First-principles data

Task: estimate the r²SCAN result for the (100) surface of Zr3TiN4 (space group I4/mmm) (4.5 Å film).
Answer: E_vac − EF 2.51 eV

Task: estimate the r²SCAN result for the (014) facet of Ti4GeSi3 (space group P21/m) (top layer GeSi3, then 4 Ti).
Answer: E_vac − EF 4.41 eV

Q: What does GGA-PBEsol give for the (100) facet of AlGa4Sb5 (space group I-4m2) (6.5 Å film) (remark: doubtful)?
A: The E_vac − EF is 4.67 eV.

Task: estimate the r²SCAN result for the (110) facet of marcasite-type ruthenium diarsenide (top layer As, then As and 2 Ru).
Answer: E_vac − EF 4.61 eV

Q: What does r²SCAN give for the (001) surface of Pd5SnP (space group P4/mmm) (ending in 2 Pd over P)?
A: The E_vac − EF is 4.92 eV.

Task: estimate the r²SCAN result for the (100) facet of Ga6Ce (space group P4/nbm) (top layer CeGa2, then 2 Ga).
Answer: E_vac − EF 3.75 eV

Task: estimate the r²SCAN result for the (001) facet of VTi5C3 (space group C2/m) (top layer C, then Ti, Ti2C and V).
Answer: E_vac − EF 4.27 eV

Q: What does r²SCAN give for the (101) surface of MnCo4Ga5 (space group P4/mmm) (ending in CoGa over CoGa and MnGa)?
A: The E_vac − EF is 4.20 eV.

Task: estimate the r²SCAN result for the (0001) surface of MgGa2 (space group P63/mmc) (ending in half a plane of Mg over Ga).
Answer: E_vac − EF 3.68 eV

Q: What does r²SCAN give for the (110) facet of FeMnB (space group C2/m)?
A: The E_vac − EF is 4.81 eV.

Task: estimate the r²SCAN result for the (111) facet of face-centered cubic elemental thallium.
Answer: E_vac − EF 3.67 eV
As measured, Tl (phase not stated) has a work function of 3.84 eV (relatively uncertain value, contact potential difference).

Task: estimate the r²SCAN result for the (20-1) facet of Zn2Co2La3 (space group C2/m) (top layer LaZn, then Co).
Answer: E_vac − EF 2.82 eV

Task: estimate the r²SCAN result for the (101) facet of MoW3 (space group Immm) (top layer W, then W and W).
Answer: E_vac − EF 4.04 eV

Q: What does r²SCAN give for the (010) facet of NiHf2Ge2 (space group C2/m) (3.9 Å film)?
A: The E_vac − EF is 4.42 eV.

Q: What does r²SCAN give for the (101) facet of tetragonal Mn3Ge (top layer half a layer of Mn, then Mn and Ge)?
A: The E_vac − EF is 4.11 eV.

Q: What does r²SCAN give for the (001) facet of Au2CaGe2 (space group I4/mmm) (top layer half a layer of Au, then Ge)?
A: The E_vac − EF is 4.71 eV.

Q: What does r²SCAN give for the (111) surface of Nb3Cr3C (space group Fd-3m) (ending in 3 Nb over CrC3)?
A: The E_vac − EF is 4.03 eV.

Q: What does r²SCAN give for the (103) facet of Au2NpSi2 (space group I4/mmm) (top layer Au, then Si)?
A: The E_vac − EF is 4.24 eV.

Q: What does r²SCAN give for the (010) surface of Mg8IrAu2 (space group C2/m) (ending in Mg8IrAu2 over Mg8IrAu2)?
A: The E_vac − EF is 3.84 eV.

Task: estimate the MS-B86bl result for a slab model of the (111) surface of RhSr2 (about 8 Å thick, with La for the outermost Sr).
Answer: E_vac − EF 2.38 eV

Q: What does r²SCAN give for the (11-20) surface of Hf2Co12P7 (space group P-6) (ending in Co over HfP (out of Hf2P), Co, CoP and CoP)?
A: The E_vac − EF is 4.17 eV.

Q: What does r²SCAN give for the (111) facet of CmPt2 (space group Fd-3m) (top layer 3 Pt, then Cm)?
A: The E_vac − EF is 4.92 eV.

Task: estimate the r²SCAN result for the (103) surface of PrRh2Si2 (space group I4/mmm).
Answer: E_vac − EF 3.87 eV

Q: What does r²SCAN give for the (100) facet of AgTiZr2 (space group P4/mmm) (top layer 2 Zr, then TiAg)?
A: The E_vac − EF is 3.30 eV.